First-principles data

1. Zr-Ir-Pd-Al compound Zr3Ir2PdAl3 (#189), 193Ir Mössbauer spectroscopy: r²SCAN Ir isomer shift relative to Ir metal 1.79 mm/s
2. Ni4IrGa5 (P4/mmm), 193Ir Mössbauer spectrum: r²SCAN Ir isomer shift relative to Ir metal -0.94 mm/s